DFT results

With r²SCAN, we obtain for La2Ir3AgSn4 [P-4m2, No. 115] a cell volume V (10 atoms) of 225.6 Å³.

With r²SCAN, we obtain for K3CuO [Pm-3m] a cell volume (5 atoms) of 145.9 Å³.

With optB88-vdW, we obtain for L12 Ni3Fe [Pm-3m, No. 221] a unit-cell volume (4 atoms) of 44.38 Å³.

With GGA-PBEsol, we obtain for MgHgZn2Te4 [P-4m2] a unit cell volume of 246.5 Å³, a number of formula units Z of 1 and a volume per atom of 30.81 Å³.

Calculations on La2OSe2 [Ibam] with HSE yield a unit cell volume of 486.4 Å³ and a number of formula units Z of 4.

With r²SCAN, we obtain for Fe3Ir [Fm-3m] a unit cell volume (Z = 4) of 203.5 Å³ and a volume per atom of 12.72 Å³.

Calculations on BaCaHf2O6 [Fm-3m] with GGA-PBEsol yield a volume of the conventional unit cell of 559.6 Å³, a number of formula units Z of 4 and a volume per atom of 13.99 Å³.

Calculations on CsAg3S2 [P-3m1, No. 164] with HSEsol yield a unit-cell volume (Z = 1) of 186.4 Å³.

Calculations on Sr2P2S6 [P2_1/c, No. 14] with HSE yield a unit cell volume of 488.0 Å³, a number of formula units Z of 2 and a volume per atom of 24.40 Å³.

With GGA-PBEsol, we obtain for Mg2CdSnSe4 [C2, No. 5] a unit cell volume (32 atoms) of 720.8 Å³.

Calculations on LaAuGaAl2 [Imm2, No. 44] with GGA-PBEsol yield a cell volume of 202.9 Å³ and a number of atoms in the cell of 10.

With r²SCAN, we obtain for EuAs2O4 [Aea2, No. 41] a unit cell volume (28 atoms) of 446.9 Å³.

With r²SCAN, we obtain for ZrRh2Pt5Al4 [I4/mmm] a unit cell volume of 350.6 Å³ and a number of formula units Z of 2.

With r²SCAN, we obtain for Ti4CSb2 [I4/mmm, No. 139] a unit cell volume (Z = 2) of 242.2 Å³.

With r²SCAN, we obtain for PtTiO4 [Cmmm] a cell volume (Z = 2) of 128.0 Å³ and a volume per atom of 10.67 Å³.

With HSE, we obtain for CSi3 [Pmmn, No. 59] a unit cell volume of 117.9 Å³ and a number of atoms in the cell of 8.